First-principles data

Q: What does r²SCAN+SOC give for n-type conduction in TiSn2O4 (P42/mbc) (remark: The undoped crystal's own electrons and holes change the coefficient by 10 μV/K or more up to 10¹⁸ per cm³ at 900 K, and the second set's often at heavier doping and lower temperature too. Those values hang on the gap, and on giving electrons and holes the same relaxation time. r2SCAN usually makes a gap too narrow)?
A: The 300 K Seebeck coefficient when doped to 1e+18 carriers per cubic centimeter is -589 μV K⁻¹, the 300 K Seebeck coefficient when doped to 1e+19 carriers per cubic centimeter is -393 μV K⁻¹, the 300 K Seebeck coefficient when doped to 1e+20 carriers per cubic centimeter is -215 μV K⁻¹ and the 300 K Seebeck coefficient when doped to 1e+21 carriers per cubic centimeter is -97 μV K⁻¹.

Q: What does HSE06+SOC give for n-type conduction in InBi (P4/nmm)?
A: The 300 K Seebeck coefficient when doped to 1e+18 carriers per cubic centimeter is 35 μV K⁻¹, the 300 K Seebeck coefficient when doped to 1e+19 carriers per cubic centimeter is 35 μV K⁻¹, the 300 K Seebeck coefficient when doped to 1e+20 carriers per cubic centimeter is 28 μV K⁻¹ and the 300 K Seebeck coefficient when doped to 1e+21 carriers per cubic centimeter is -32 μV K⁻¹.

Q: What does HSE06+SOC give for electrons in MgGe2Se3 (Immm)?
A: The 300 K Seebeck coefficient when doped to 1e+18 carriers per cubic centimeter is -423 μV K⁻¹, the 300 K Seebeck coefficient when doped to 1e+19 carriers per cubic centimeter is -247 μV K⁻¹, the 300 K Seebeck coefficient when doped to 1e+20 carriers per cubic centimeter is -136 μV K⁻¹ and the 300 K Seebeck coefficient when doped to 1e+21 carriers per cubic centimeter is -47 μV K⁻¹.

Q: What does HSE06+SOC give for electrons in LiCl·H2O (Cmcm)?
A: The 300 K Seebeck coefficient when doped to 1e+18 carriers per cubic centimeter is -396 μV K⁻¹, the 300 K Seebeck coefficient when doped to 1e+19 carriers per cubic centimeter is -206 μV K⁻¹ and the 300 K Seebeck coefficient when doped to 1e+20 carriers per cubic centimeter is -65 μV K⁻¹.

Task: estimate the HSE06+SOC result for n-type conduction in SrAgScSe3 (P21/m).
Answer: 300 K Seebeck coefficient when doped to 1e+18 carriers per cubic centimeter -440 μV K⁻¹, 300 K Seebeck coefficient when doped to 1e+19 carriers per cubic centimeter -247 μV K⁻¹, 300 K Seebeck coefficient when doped to 1e+20 carriers per cubic centimeter -92 μV K⁻¹ and 300 K Seebeck coefficient when doped to 1e+21 carriers per cubic centimeter -19 μV K⁻¹

Task: estimate the r²SCAN+SOC result for electrons in Sr4Al6WO16 (I-43m).
Answer: 300 K Seebeck coefficient when doped to 1e+18 carriers per cubic centimeter -419 μV K⁻¹, 300 K Seebeck coefficient when doped to 1e+19 carriers per cubic centimeter -227 μV K⁻¹ and 300 K Seebeck coefficient when doped to 1e+20 carriers per cubic centimeter -77 μV K⁻¹

Task: estimate the r²SCAN+SOC result for hole carriers in delafossite LaCuO2.
Answer: 300 K Seebeck coefficient when doped to 1e+18 carriers per cubic centimeter 807 μV K⁻¹, 300 K Seebeck coefficient when doped to 1e+19 carriers per cubic centimeter 610 μV K⁻¹, 300 K Seebeck coefficient when doped to 1e+20 carriers per cubic centimeter 415 μV K⁻¹ and 300 K Seebeck coefficient when doped to 1e+21 carriers per cubic centimeter 238 μV K⁻¹

Q: What does r²SCAN+SOC give for hole carriers in TiP2O6F2 (P-3m1)?
A: The 300 K Seebeck coefficient when doped to 1e+18 carriers per cubic centimeter is 643 μV K⁻¹, the 300 K Seebeck coefficient when doped to 1e+19 carriers per cubic centimeter is 445 μV K⁻¹, the 300 K Seebeck coefficient when doped to 1e+20 carriers per cubic centimeter is 248 μV K⁻¹ and the 300 K Seebeck coefficient when doped to 1e+21 carriers per cubic centimeter is 67 μV K⁻¹.

Q: What does r²SCAN+SOC give for holes in Ca2RuH6 (Fm-3m) (remark: The holes are so heavy that they may hop rather than move in bands, which the calculation assumes)?
A: The 300 K Seebeck coefficient when doped to 1e+18 carriers per cubic centimeter is 847 μV K⁻¹, the 300 K Seebeck coefficient when doped to 1e+19 carriers per cubic centimeter is 649 μV K⁻¹, the 300 K Seebeck coefficient when doped to 1e+20 carriers per cubic centimeter is 450 μV K⁻¹ and the 300 K Seebeck coefficient when doped to 1e+21 carriers per cubic centimeter is 250 μV K⁻¹.

Q: What does HSE06+SOC give for hole carriers in Sc6WO12 (R-3)?
A: The 300 K Seebeck coefficient when doped to 1e+18 carriers per cubic centimeter is 617 μV K⁻¹, the 300 K Seebeck coefficient when doped to 1e+19 carriers per cubic centimeter is 421 μV K⁻¹, the 300 K Seebeck coefficient when doped to 1e+20 carriers per cubic centimeter is 246 μV K⁻¹ and the 300 K Seebeck coefficient when doped to 1e+21 carriers per cubic centimeter is 125 μV K⁻¹.

Q: What does r²SCAN+SOC give for hole carriers in rhombohedral perovskite KNbO3?
A: The 300 K Seebeck coefficient when doped to 1e+18 carriers per cubic centimeter is 752 μV K⁻¹, the 300 K Seebeck coefficient when doped to 1e+19 carriers per cubic centimeter is 554 μV K⁻¹, the 300 K Seebeck coefficient when doped to 1e+20 carriers per cubic centimeter is 357 μV K⁻¹ and the 300 K Seebeck coefficient when doped to 1e+21 carriers per cubic centimeter is 166 μV K⁻¹.

Q: What does r²SCAN+SOC give for hole carriers in SiTe2 (P21/c) (remark: The undoped crystal's own electrons and holes change the coefficient by 10 μV/K or more up to 10¹⁸ per cm³ at 900 K, and the second set's often at heavier doping and lower temperature too. Those values hang on the gap, and on giving electrons and holes the same relaxation time. r2SCAN usually makes a gap too narrow. HSE06 gives these bands a gap of 1.17 eV)?
A: The 300 K Seebeck coefficient when doped to 1e+18 carriers per cubic centimeter is 411 μV K⁻¹, the 300 K Seebeck coefficient when doped to 1e+19 carriers per cubic centimeter is 223 μV K⁻¹, the 300 K Seebeck coefficient when doped to 1e+20 carriers per cubic centimeter is 96 μV K⁻¹ and the 300 K Seebeck coefficient when doped to 1e+21 carriers per cubic centimeter is 61 μV K⁻¹.

Q: What does r²SCAN+SOC give for n-type conduction in Rb2GeSe3 (C2/m)?
A: The 300 K Seebeck coefficient when doped to 1e+18 carriers per cubic centimeter is -507 μV K⁻¹, the 300 K Seebeck coefficient when doped to 1e+19 carriers per cubic centimeter is -311 μV K⁻¹, the 300 K Seebeck coefficient when doped to 1e+20 carriers per cubic centimeter is -137 μV K⁻¹ and the 300 K Seebeck coefficient when doped to 1e+21 carriers per cubic centimeter is -39 μV K⁻¹.

Task: estimate the HSE06+SOC result for electrons in La2AlN3 (C2/c).
Answer: 300 K Seebeck coefficient when doped to 1e+18 carriers per cubic centimeter -525 μV K⁻¹, 300 K Seebeck coefficient when doped to 1e+19 carriers per cubic centimeter -329 μV K⁻¹, 300 K Seebeck coefficient when doped to 1e+20 carriers per cubic centimeter -154 μV K⁻¹ and 300 K Seebeck coefficient when doped to 1e+21 carriers per cubic centimeter -48 μV K⁻¹

Task: estimate the r²SCAN+SOC result for hole carriers in Sr6CaZr(BO3)6 (R-3) (remark: The holes are so heavy that they may hop rather than move in bands, which the calculation assumes).
Answer: 300 K Seebeck coefficient when doped to 1e+18 carriers per cubic centimeter 766 μV K⁻¹, 300 K Seebeck coefficient when doped to 1e+19 carriers per cubic centimeter 567 μV K⁻¹, 300 K Seebeck coefficient when doped to 1e+20 carriers per cubic centimeter 368 μV K⁻¹ and 300 K Seebeck coefficient when doped to 1e+21 carriers per cubic centimeter 164 μV K⁻¹

Task: estimate the HSE06+SOC result for hole carriers in gamma-BaAlF5 (remark: The holes are so heavy that they may hop rather than move in bands, which the calculation assumes).
Answer: 300 K Seebeck coefficient when doped to 1e+18 carriers per cubic centimeter 777 μV K⁻¹, 300 K Seebeck coefficient when doped to 1e+19 carriers per cubic centimeter 579 μV K⁻¹, 300 K Seebeck coefficient when doped to 1e+20 carriers per cubic centimeter 381 μV K⁻¹ and 300 K Seebeck coefficient when doped to 1e+21 carriers per cubic centimeter 187 μV K⁻¹

Q: What does HSE06+SOC give for holes in Bi2OS2 (Cmc21)?
A: The 300 K Seebeck coefficient when doped to 1e+18 carriers per cubic centimeter is 490 μV K⁻¹, the 300 K Seebeck coefficient when doped to 1e+19 carriers per cubic centimeter is 295 μV K⁻¹, the 300 K Seebeck coefficient when doped to 1e+20 carriers per cubic centimeter is 121 μV K⁻¹ and the 300 K Seebeck coefficient when doped to 1e+21 carriers per cubic centimeter is 37 μV K⁻¹.

Task: estimate the r²SCAN+SOC result for hole carriers in Ba9Ge4O (I4/m) (remark: The undoped crystal's own electrons and holes change the coefficient by 10 μV/K or more up to 10¹⁸ per cm³ at 300 K, up to 10²⁰ at 600 K and up to 10²⁰ at 900 K, and the second set's often at heavier doping and lower temperature too. Those values, of which some even have their sign reversed, hang on the gap, and on giving electrons and holes the same relaxation time. r2SCAN usually makes a gap too narrow. HSE06 gives these bands a gap of 0.39 eV).
Answer: 300 K Seebeck coefficient when doped to 1e+18 carriers per cubic centimeter 589 μV K⁻¹, 300 K Seebeck coefficient when doped to 1e+19 carriers per cubic centimeter 404 μV K⁻¹, 300 K Seebeck coefficient when doped to 1e+20 carriers per cubic centimeter 220 μV K⁻¹ and 300 K Seebeck coefficient when doped to 1e+21 carriers per cubic centimeter 75 μV K⁻¹

Task: estimate the HSE06+SOC result for electrons in BaBi2Se4 (Cmcm).
Answer: 300 K Seebeck coefficient when doped to 1e+18 carriers per cubic centimeter -255 μV K⁻¹, 300 K Seebeck coefficient when doped to 1e+19 carriers per cubic centimeter -102 μV K⁻¹ and 300 K Seebeck coefficient when doped to 1e+20 carriers per cubic centimeter -35 μV K⁻¹

Task: estimate the r²SCAN+SOC result for electrons in Zn2Ti3O8 (P4332).
Answer: 300 K Seebeck coefficient when doped to 1e+18 carriers per cubic centimeter -482 μV K⁻¹, 300 K Seebeck coefficient when doped to 1e+19 carriers per cubic centimeter -287 μV K⁻¹ and 300 K Seebeck coefficient when doped to 1e+20 carriers per cubic centimeter -118 μV K⁻¹

Q: What does r²SCAN+SOC give for hole carriers in K2Zn(NH2)4 (P-1)?
A: The 300 K Seebeck coefficient when doped to 1e+18 carriers per cubic centimeter is 629 μV K⁻¹, the 300 K Seebeck coefficient when doped to 1e+19 carriers per cubic centimeter is 431 μV K⁻¹, the 300 K Seebeck coefficient when doped to 1e+20 carriers per cubic centimeter is 239 μV K⁻¹ and the 300 K Seebeck coefficient when doped to 1e+21 carriers per cubic centimeter is 79 μV K⁻¹.

Q: What does HSE06+SOC give for electrons in La2ScInO6 (P21/c)?
A: The 300 K Seebeck coefficient when doped to 1e+18 carriers per cubic centimeter is -439 μV K⁻¹, the 300 K Seebeck coefficient when doped to 1e+19 carriers per cubic centimeter is -251 μV K⁻¹, the 300 K Seebeck coefficient when doped to 1e+20 carriers per cubic centimeter is -120 μV K⁻¹ and the 300 K Seebeck coefficient when doped to 1e+21 carriers per cubic centimeter is -43 μV K⁻¹.

Task: estimate the HSE06+SOC result for holes in InPSe3S (P1).
Answer: 300 K Seebeck coefficient when doped to 1e+18 carriers per cubic centimeter 463 μV K⁻¹, 300 K Seebeck coefficient when doped to 1e+19 carriers per cubic centimeter 270 μV K⁻¹, 300 K Seebeck coefficient when doped to 1e+20 carriers per cubic centimeter 119 μV K⁻¹ and 300 K Seebeck coefficient when doped to 1e+21 carriers per cubic centimeter 82 μV K⁻¹

Q: What does HSE06+SOC give for electrons in CuBeGaSe3 (Cm)?
A: The 300 K Seebeck coefficient when doped to 1e+18 carriers per cubic centimeter is -281 μV K⁻¹, the 300 K Seebeck coefficient when doped to 1e+19 carriers per cubic centimeter is -127 μV K⁻¹ and the 300 K Seebeck coefficient when doped to 1e+20 carriers per cubic centimeter is -73 μV K⁻¹.

Task: estimate the HSE06+SOC result for electrons in Ca2Al(SO4)2ClF2·4H2O (I4/m).
Answer: 300 K Seebeck coefficient when doped to 1e+18 carriers per cubic centimeter -406 μV K⁻¹, 300 K Seebeck coefficient when doped to 1e+19 carriers per cubic centimeter -215 μV K⁻¹ and 300 K Seebeck coefficient when doped to 1e+20 carriers per cubic centimeter -70 μV K⁻¹

Q: What does HSE06+SOC give for hole carriers in Ba3Al2P4 (Pnma)?
A: The 300 K Seebeck coefficient when doped to 1e+18 carriers per cubic centimeter is 594 μV K⁻¹, the 300 K Seebeck coefficient when doped to 1e+19 carriers per cubic centimeter is 396 μV K⁻¹, the 300 K Seebeck coefficient when doped to 1e+20 carriers per cubic centimeter is 207 μV K⁻¹ and the 300 K Seebeck coefficient when doped to 1e+21 carriers per cubic centimeter is 53 μV K⁻¹.

Q: What does HSE06+SOC give for n-type conduction in Mg3ZnTe4 (P-43m)?
A: The 300 K Seebeck coefficient when doped to 1e+18 carriers per cubic centimeter is -314 μV K⁻¹, the 300 K Seebeck coefficient when doped to 1e+19 carriers per cubic centimeter is -153 μV K⁻¹ and the 300 K Seebeck coefficient when doped to 1e+20 carriers per cubic centimeter is -49 μV K⁻¹.

Task: estimate the r²SCAN+SOC result for n-type conduction in K2B2S7 (C2/c).
Answer: 300 K Seebeck coefficient when doped to 1e+18 carriers per cubic centimeter -636 μV K⁻¹, 300 K Seebeck coefficient when doped to 1e+19 carriers per cubic centimeter -438 μV K⁻¹, 300 K Seebeck coefficient when doped to 1e+20 carriers per cubic centimeter -244 μV K⁻¹ and 300 K Seebeck coefficient when doped to 1e+21 carriers per cubic centimeter -67 μV K⁻¹

Q: What does HSE06+SOC give for electrons in Na3Mg(CO3)(PO4) (P21/m)?
A: The 300 K Seebeck coefficient when doped to 1e+18 carriers per cubic centimeter is -428 μV K⁻¹, the 300 K Seebeck coefficient when doped to 1e+19 carriers per cubic centimeter is -235 μV K⁻¹ and the 300 K Seebeck coefficient when doped to 1e+20 carriers per cubic centimeter is -81 μV K⁻¹.

Q: What does r²SCAN+SOC give for electrons in Ca2HfS4 (Cmmm)?
A: The 300 K Seebeck coefficient when doped to 1e+18 carriers per cubic centimeter is -478 μV K⁻¹, the 300 K Seebeck coefficient when doped to 1e+19 carriers per cubic centimeter is -286 μV K⁻¹, the 300 K Seebeck coefficient when doped to 1e+20 carriers per cubic centimeter is -130 μV K⁻¹ and the 300 K Seebeck coefficient when doped to 1e+21 carriers per cubic centimeter is -50 μV K⁻¹.

Task: estimate the r²SCAN+SOC result for n-type conduction in gamma-ZrNiH3 (remark: The undoped crystal's own electrons and holes change the coefficient by 10 μV/K or more up to 10²¹ per cm³ at 300 K, up to 10²¹ at 600 K and up to 10²¹ at 900 K, and the second set's often at heavier doping and lower temperature too. Those values, of which some even have their sign reversed, hang on the overlap, and on giving electrons and holes the same relaxation time. r2SCAN can close a real gap).
Answer: 300 K Seebeck coefficient when doped to 1e+18 carriers per cubic centimeter 1 μV K⁻¹, 300 K Seebeck coefficient when doped to 1e+19 carriers per cubic centimeter 1 μV K⁻¹, 300 K Seebeck coefficient when doped to 1e+20 carriers per cubic centimeter 1 μV K⁻¹ and 300 K Seebeck coefficient when doped to 1e+21 carriers per cubic centimeter 1 μV K⁻¹

Q: What does r²SCAN+SOC give for electrons in LiTbGe (P-62m) (remark: The undoped crystal's own electrons and holes change the coefficient by 10 μV/K or more up to 10¹⁹ per cm³ at 300 K, up to 10²⁰ at 600 K and up to 10²⁰ at 900 K, and the second set's often at heavier doping and lower temperature too. Those values hang on the overlap, and on giving electrons and holes the same relaxation time. r2SCAN can close a real gap. In the DFT code and without spin-orbit coupling, HSE06 gives these bands no gap)?
A: The 300 K Seebeck coefficient when doped to 1e+18 carriers per cubic centimeter is -46 μV K⁻¹, the 300 K Seebeck coefficient when doped to 1e+19 carriers per cubic centimeter is -51 μV K⁻¹, the 300 K Seebeck coefficient when doped to 1e+20 carriers per cubic centimeter is -52 μV K⁻¹ and the 300 K Seebeck coefficient when doped to 1e+21 carriers per cubic centimeter is -11 μV K⁻¹.